Simulation summary

r2SCAN run on BiZrF7 (Cmcm) finished: magnetic moment = 0.00 μB/formula unit
r2SCAN+rVV10 run on In3ZnMg4 (P4/mmm, #123) finished: total magnetic moment = 0.00 μB/formula unit
r2SCAN run on PdF4 (I4/mmm, #139) finished: net magnetic moment per f.u. = 0.88 μB
PBEsol run on HfMnCu2S4 (I-42m, #121) (remark: not the ground state) finished: total magnetic moment = 5.00 μB/formula unit
r2SCAN run on CuGe2N3 (Imm2, #44) finished: magnetic moment per formula unit = 0.00 μB
r2SCAN run on Pb2SrS3 (P-3m1, #164) finished: magnetic moment = 0.00 μB per formula unit
r2SCAN+rVV10 run on TiInSBr5 (P2_1, #4) finished: net magnetic moment = 0.00 μB per formula unit
r2SCAN+rVV10 run on Hf2O2SeS (P4mm, #99) finished: magnetic moment = 0.00 μB per formula unit
BLYP run on AuPd2Fe (P4/mmm, #123) finished: magnetic moment per formula unit = 3.59 μB
PBEsol run on Co2IrRu2 (Cm, #8) (remark: another spin order may be lower) finished: magnetic moment = 2.17 μB/formula unit
r2SCAN run on Co4BaAs12 (Im-3, #204) finished: total spin moment = 2.00 μB/formula unit
r2SCAN+rVV10 run on PaCs3Cl7 (Cm, #8) finished: net moment per formula unit = 1.00 μB
r2SCAN+U run on Fe4CaBaO8 (P-31m, #162) finished: magnetic moment = 0.00 μB/formula unit
r2SCAN run on MnSe (P-3m1) finished: net magnetic moment per f.u. = 0.00 μB
r2SCAN+U run on B1 ZnO finished: net magnetic moment = 0.00 μB/formula unit
PBEsol run on IrMn3 (Fm-3m, #225) (remark: doubtful; another spin order may be lower) finished: total magnetic moment = 5.81 μB/formula unit
r2SCAN+rVV10 run on Ti4La3O12 (Amm2, #38) finished: total spin moment per formula unit = 0.00 μB
r2SCAN run on Zr6AsS4 (P-62m, #189) finished: net moment = 0.00 μB/formula unit
r2SCAN+rVV10 run on RbKI2 (R-3m) finished: magnetic moment = 0.00 μB per formula unit
r2SCAN run on CuSr (P6_3/mmc, #194) finished: magnetic moment = 0.00 μB per formula unit
r2SCAN run on La3GeTe2 (I4/mmm, #139) finished: total magnetic moment = 0.00 μB/formula unit
r2SCAN run on AlPd5Mn2 (Pbam, #55) finished: total magnetic moment = 9.32 μB/formula unit
PBEsol run on ThYLa6 (Fm-3m, #225) finished: total magnetic moment per formula unit = 0.00 μB
r2SCAN run on Ni4Co2Fe3Mn (Pmm2, #25) (remark: another spin order may be lower) finished: net magnetic moment = 18.94 μB/formula unit
AM05 run on Al6Ga2Fe (P-62m, #189) finished: net magnetisation = 0.32 μB per formula unit
r2SCAN run on ZnCaSrGeS5 (Pbca, #61) finished: total spin moment = 0.00 μB per formula unit
r2SCAN run on AlAuEr (F-43m, #216) (remark: another spin order may be lower) finished: magnetic moment = 3.36 μB per formula unit
HSE06 run on AgGaTe2 (Pna21) finished: magnetic moment = 0.00 μB per formula unit
r2SCAN run on WNbRbO6 (Imma, #74) finished: net magnetic moment per f.u. = 0.00 μB
SCAN+rVV10 run on Ni4CoPd (Pmmm, #47) (remark: another spin order may be lower) finished: total magnetic moment per formula unit = 5.18 μB
HSE06 run on Mn2Rh3Si (Cmmm) finished: magnetic moment per formula unit = 9.53 μB
r2SCAN0 run on Ba4Ru3O10 (Cmce) finished: total magnetic moment = 0.00 μB per formula unit